Calculated properties

Compound & Symmetry & Case & Functional & Result \\
\hline
YPtAl(1 0 0) slab & Pnma & Y termination above Al & DFT (r2SCAN) & outward shift δz of outer Y atoms with respect to mid-slab -0.21 Å \\
K$_{3}$AgF$_{6}$ & P2$_{1}$/c & - & DFT (r2SCAN) & electron DOS mass m$_{de}$ 9.6 m₀; effective conduction band density of states (300 K) 7.5e+20 per cm³; energy separation to the next conduction band of the same spin 0.00 eV; energy offset to the CBM of the other spin channel 4.44 eV; hole effective mass 13 m₀; m*$_{DOS}$,h 14 m₀ \\